DFT results

1. tetragonal LiYSb2 [P4/nmm], NM calculation: r²SCAN shear modulus 35 GPa, Young's modulus 86 GPa
2. tetragonal Cs4UO5 [I4]: r2SCAN+rVV10 shear modulus 14 GPa, Young's modulus 36 GPa
3. tetragonal ZrCuSiP [P4/nmm]: PBE shear modulus 91 GPa, Young's modulus 225 GPa
4. CsCrSe2 [R-3m]: r2SCAN+rVV10 shear modulus 31 GPa, Young's modulus 76 GPa
5. CdBeTe2 [I-42d]: r²SCAN shear modulus 24 GPa, Young's modulus 63 GPa
6. orthorhombic BaI2 [Pnma]: r2SCAN+rVV10 shear modulus 10 GPa, Young's modulus 25 GPa
7. orthorhombic In5P3Te3 [Pmm2]: r2SCAN+rVV10 shear modulus 23.3 GPa, Young's modulus 60 GPa
8. rhombohedral Lu2Ni15Zn2 [R-3m]: r²SCAN shear modulus 78 GPa, Young's modulus 203 GPa
9. orthorhombic TaVP [Pnma]: r²SCAN shear modulus 124 GPa, Young's modulus 319 GPa
10. hexagonal CaRh6As4 [P-6m2]: PBE shear modulus 61 GPa, Young's modulus 163 GPa
11. cubic YCo3B [Pm-3m]: r²SCAN shear modulus 83 GPa, Young's modulus 210 GPa
12. Na2HgSe2 [P3m1]: r2SCAN+rVV10 shear modulus 15 GPa, Young's modulus 39 GPa
13. γ′-TaCo3: r²SCAN shear modulus 91 GPa, Young's modulus 243 GPa
14. hexagonal LaPtPb [P6_3/mmc]: r²SCAN shear modulus 27 GPa, Young's modulus 73 GPa
15. orthorhombic WB [Pnma]: PBE shear modulus 141 GPa, Young's modulus 371 GPa; vs expt.: WB (β, orthorhombic Bf CrB-type, Cmcm): Young's modulus = 608 GPa
16. rhombohedral Nb4C3 [R-3m]: r²SCAN shear modulus 156 GPa, Young's modulus 392 GPa
17. Y4B3C4 [P-1], no spin: r²SCAN shear modulus 46 GPa, Young's modulus 120 GPa
18. tetragonal GaTiTe [I4/mmm]: r²SCAN shear modulus 56 GPa, Young's modulus 139 GPa
19. Mn3Ge [I4mm]: r²SCAN shear modulus 62 GPa
20. tetragonal ZnBeS2 [P-4m2]: r²SCAN shear modulus 49 GPa, Young's modulus 123 GPa
21. NaYMgF6 [P3]: r²SCAN shear modulus 45 GPa, Young's modulus 116 GPa
22. hexagonal VRuP [P-62m]: r²SCAN shear modulus 120 GPa, Young's modulus 304 GPa
23. BaCdSb2 [I4/mmm], no spin: r²SCAN shear modulus 25 GPa, Young's modulus 62 GPa
24. cubic Ni3AlB [Pm-3m]: r²SCAN shear modulus 71 GPa, Young's modulus 190 GPa